{"formula": "In2AsSb", "sg": "P-4m2", "xc": "PET-MAD-S 1.6 (machine-learned potential)", "conventional cell volume [Å³]": 101.0, "number of formula units Z": 1}
{"formula": "U₄Rb₃O₁₂", "sg": "R3̄m", "xc": "r2SCAN+U", "conventional cell volume (hexagonal axes, Z = 3) [Å³]": 950.8}
{"formula": "Cd₂Pb₃S₅", "sg": "I4/mmm", "xc": "r²SCAN", "conventional cell volume (20 atoms) [Å³]": 486.0}
{"formula": "rocksalt TlBr", "sg": "Fm3̄m", "xc": "PET-OMat-S (machine-learned potential)", "conventional cell volume (Z = 4) [Å³]": 310.6}
{"formula": "Li3Sb", "sg": "Fm-3m", "xc": "RPBE", "conventional cell volume (16 atoms) [Å³]": 293.8}
{"formula": "WZr₃N₆", "sg": "Cmc2₁", "xc": "r²SCAN", "conventional cell volume (Z = 4) [Å³]": 500.9}
{"formula": "In₂B₂P₃As", "sg": "P4̄m2", "xc": "HSE", "conventional cell volume (8 atoms) [Å³]": 146.0}
{"formula": "Zn₁₁NiLa", "sg": "C2/m", "xc": "r²SCAN", "conventional cell volume [Å³]": 398.3, "number of atoms in the cell": 26, "volume per atom [Å³]": 15.32}
{"formula": "AgIr7", "sg": "P4/mmm", "xc": "r2SCAN+SOC", "conventional cell volume [Å³]": 116.8, "number of formula units Z": 1}
{"formula": "Th₃BiTe₂", "sg": "P4/mmm", "xc": "r2SCAN+rVV10", "conventional cell volume (6 atoms) [Å³]": 174.4}
{"formula": "Se", "sg": "R-3m", "xc": "r2SCAN+D3(BJ)", "conventional cell volume (hexagonal axes, 6 atoms) [Å³]": 156.6}
{"formula": "LaRu2RhB2", "sg": "Cmmm", "xc": "r²SCAN", "conventional cell volume [Å³]": 162.6, "number of formula units Z": 2}
{"formula": "Ta2Nb2AsN3", "sg": "Pmm2", "xc": "HSEsol", "conventional cell volume [Å³]": 96.22, "number of atoms in the cell": 8}
{"formula": "InN", "sg": "P6₃/mmc", "xc": "GGA-PBE", "conventional cell volume (4 atoms) [Å³]": 53.42}
{"formula": "CdCeCsSe₃", "sg": "Cmcm", "xc": "revTPSS", "conventional cell volume [Å³]": 810.2, "number of formula units Z": 4}
{"formula": "SnCdLi₂Se₄", "sg": "I4̄2m", "xc": "vdW-DF-cx", "conventional cell volume (16 atoms) [Å³]": 419.6, "volume per atom [Å³]": 26.22}
{"formula": "Ca₄NaB₃N₆", "sg": "Im3̄m", "xc": "r²SCAN", "conventional cell volume [Å³]": 376.3, "number of formula units Z": 2}
{"formula": "NiB", "sg": "Cmcm", "xc": "LAK", "conventional cell volume [Å³]": 65.44, "number of atoms in the cell": 8}
{"formula": "NiWO4", "sg": "P2/c", "xc": "r²SCAN", "remark": "not the ground state", "conventional cell volume (12 atoms) [Å³]": 127.2}
{"formula": "GaGeO₃", "sg": "P3̄1m", "xc": "r2SCANh", "conventional cell volume [Å³]": 125.0, "number of formula units Z": 2, "volume per atom [Å³]": 12.50}
{"formula": "Nb₂Sc₃C₄", "sg": "R3̄m", "xc": "r²SCAN", "conventional cell volume (hexagonal axes) [Å³]": 359.6, "number of atoms in the cell": 27}
{"formula": "Pd₆ZrGe₃Si₃", "sg": "P6̄m2", "xc": "PET-OMat-S (machine-learned potential)", "conventional cell volume (Z = 1) [Å³]": 210.9, "volume per atom [Å³]": 16.23}
{"formula": "LaNiZnSi", "sg": "R3m", "xc": "GGA-PBEsol", "conventional cell volume (hexagonal axes, Z = 3) [Å³]": 220.8}
{"formula": "Ga₆O", "sg": "R3̄m", "xc": "r²SCAN", "conventional cell volume (hexagonal axes, 42 atoms) [Å³]": 860.0}
{"formula": "Hg₄CdSe₂Te₃", "sg": "R3m", "xc": "GGA-PBEsol", "conventional cell volume (hexagonal axes) [Å³]": 967.6, "number of formula units Z": 3}
{"formula": "GdLa₃O₄Cl₄", "sg": "Pmm2", "xc": "r²SCAN", "conventional cell volume (Z = 1) [Å³]": 229.3}
{"formula": "Pd₇Se₂", "sg": "P2₁/c", "xc": "r²SCAN", "conventional cell volume [Å³]": 284.6, "number of atoms in the cell": 18}
{"formula": "CePbKBr₆", "sg": "P3̄1c", "xc": "r2SCAN+U", "conventional cell volume [Å³]": 716.4, "number of atoms in the cell": 18}
{"formula": "NiPtGeSi", "sg": "Pmm2", "xc": "PET-OMat-S (machine-learned potential)", "conventional cell volume [Å³]": 56.77, "number of atoms in the cell": 4}
{"formula": "AlTi₄Si₇", "sg": "I4̄m2", "xc": "r²SCAN", "conventional cell volume [Å³]": 344.4, "number of formula units Z": 2}
{"formula": "Cs₂SiF₆", "sg": "Fm3̄m", "xc": "PET-MAD-S 1.6 (machine-learned potential)", "conventional cell volume [Å³]": 701.0, "number of atoms in the cell": 36}
{"formula": "α-Sn", "sg": "Fd-3m", "xc": "LDA", "conventional cell volume (8 atoms) [Å³]": 263.6}